Calculations on TiFePd4 (Cmmm) with r²SCAN yield a Ti 3d orbital occupancy per atom of 2.7, an occupied Ti 3d band center relative to the Fermi level of -2.57 eV, a Fe 3d orbital occupancy per atom of 6.5, an occupied Fe 3d band center relative to the Fermi level of -3.20 eV, a Pd 4d orbital occupancy per atom of 9.3 and an occupied Pd 4d band center relative to the Fermi level of -3.26 eV.
With optB88-vdW, we obtain for full-Heusler SnTiRu2 an E_form of -0.5 eV per atom.
Calculations on TlInF3 (I4/mmm) with r²SCAN yield a CBM effective mass of 0.96 m0.
Calculations on monoclinic ZnPuF6·3H2O (#15) with r²SCAN yield a μ_Pu of 3.55 Bohr magnetons.
With HSE06, we obtain for tetragonal Zn2Y3Sr (#123) a DOS near E_F (about ±0.2 eV) of 1.020 states/eV per atom.
With r²SCAN, we obtain for the (100) surface of Mg16Ti7SiO32 (C2) a surface energy σ of 2.0 J m⁻².
Calculations on orthorhombic AlZnY (#44) with r²SCAN yield a DOS near E_F (about ±0.2 eV) of 0.591 states/eV per atom.
Calculations on orthorhombic Sn2Au7Ca3Ge2 (#44) with r²SCAN yield a plasma energy of 3.77 eV, an RMS Fermi velocity of 5.88 ×10⁵ m/s, a figure of merit ρ_0λ of 22.2 ×10⁻¹⁶ Ω m², a minimum plasma frequency of 3.14 eV, a largest principal plasma frequency of 4.59 eV and an electrical resistivity times electron mean free path (ρ·λ) for transport along the best axis of 16.1 ×10⁻¹⁶ Ω m².
With r2SCAN with HSE06 band edges, we obtain for a boron monovacancy in orthorhombic Mg8B5N10I (#74) (8h site at (0, 0.11, 0.1), under the most favorable growth conditions for the defect) a formation energy (E_F = E_g/2) of 3.66 eV.
Calculations on orthorhombic BiAgKRb (#38) with r2SCAN+rVV10 shifted to the HSE06 gap yield a calculated offset of the absorption onset above the band gap of 0.49 eV, a direct optical absorption onset E_onset at 10 μm⁻¹ of 2.12 eV, a direct absorption coefficient at 589 nm of 9.1 per μm and an ideal solar cell efficiency for a 0.5 μm thick absorber with direct absorption only of 18.3 %.
With r²SCAN, we obtain for hexagonal BiZrHfAs (#186) a lightness (L*) of 73, a CIELAB red-green coordinate a* of 3, a CIE b* of -4 and a CIELAB chroma C* of 5.
With r2SCAN+rVV10, we obtain for tetragonal ZnBaSb2 (#139) a plasma energy of 3.36 eV, an RMS Fermi velocity of 10.1 ×10⁵ m/s, a figure of merit ρ_0λ of 53.0 ×10⁻¹⁶ Ω m², a largest principal plasma frequency of 4.09 eV and an electrical resistivity times electron mean free path (ρ·λ) for transport along the best axis of 37.2 ×10⁻¹⁶ Ω m².
With r2SCAN+rVV10 with HSE06 band edges, we obtain for the Fm-3m calcium selenide (100)/Pm-3m barium stannate (100) interface an E_v(CaSe) - E_v(BaSnO3) of 2.48 eV and an E_c(CaSe) - E_c(BaSnO3) of 2.74 eV.
Calculations on a two-dimensional (2D) nanosheet of monoclinic PtSnTaS6 (#8) (2-layer stack) with HSEsol (remark: doubtful) yield a vacuum work function of 5.4 eV.
With r²SCAN, we obtain for interstitial magnesium in tetragonal In8AgLa2 (#123) an interstitial magnesium binding energy of 0.22 eV, an insertion voltage for a single Mg atom of 0.11 V, a relaxation volume of one Mg interstitial of 18.7 Å3 and a difference in total cell magnetic moment (with minus without one interstitial Mg atom) of 0.00 Bohr magnetons.
With r²SCAN, we obtain for monoclinic MoW8Nb2 (#12) a shear modulus μ of 135 GPa, a Young's modulus of 349 GPa, a Poisson's ratio ν of 0.30, a D_calc of 16.3 g cm⁻³, a bulk modulus B of 286 GPa and a universal anisotropy factor A_U of 0.09.